Simulation summary

With PBEsol+SOC, we obtain for VFeCoPt in Pmmm, No. 47 (remark: doubtful) a total magnetization per formula unit of 1.77 μ_B.
With PW91, we obtain for MnCoP in Pnma a total magnetization per formula unit of 2.84 μ_B.
Calculations on Sc3Ag2In4 in C2/m, No. 12 with r2SCAN meta-GGA yield a total magnetization per formula unit of 1.37 μ_B.
Calculations on AgBiSnS3 in P3m1, No. 156 with r2SCAN+rVV10 yield a total magnetization per formula unit of 0.00 μ_B.
With PBE+D2, we obtain for CoCuAl in P3m1, No. 156 (remark: another spin order may be lower) a total magnetization per formula unit of 1.23 μ_B.
Calculations on BaTa3Zn5 in P-6m2, No. 187 with r2SCAN meta-GGA (remark: the magnetic order is undecided) yield a total magnetization per formula unit of 0.00 μ_B.
Calculations on BaCuSi2As3 in P2_1/m, No. 11 with r2SCAN+rVV10 yield a total magnetization per formula unit of 0.00 μ_B.
Calculations on LaAl4 in I4/mmm, No. 139 with r2SCAN meta-GGA yield a total magnetization per formula unit of 0.00 μ_B.
With DFT (PBE), we obtain for Cr7Se8 in C2/m, No. 12 a total magnetization per formula unit of 3.87 μ_B.
With r2SCAN-L, we obtain for Sr3NiSb2O9 in P-3m1, No. 164 (remark: another spin order may be lower) a total magnetization per formula unit of 2.00 μ_B.
With r2SCAN+rVV10, we obtain for Ag2Zr5Se11 in C2/m a total magnetization per formula unit of 0.00 μ_B.
With HSE06 hybrid DFT, we obtain for gadolinium oxide bromide (GdOBr) in P4/nmm, No. 129 (remark: other calculations of this phase find no net moment) a total magnetization per formula unit of 7.00 μ_B.
With r2SCAN meta-GGA, we obtain for Hf3AuN in Pm-3m, No. 221 a total magnetization per formula unit of 0.00 μ_B.
Calculations on Al2Hf3N5 in R3m, No. 160 with r2SCAN meta-GGA yield a total magnetization per formula unit of 0.00 μ_B.
With DFT (PBEsol), we obtain for Ba4MnCuSi6 in Fmm2, No. 42 (remark: not the ground state) a total magnetization per formula unit of 3.74 μ_B.
Calculations on BaCo2Ge in P6_3/mmc, No. 194 with DFT (PBEsol) (remark: another spin order may be lower) yield a total magnetization per formula unit of 2.39 μ_B.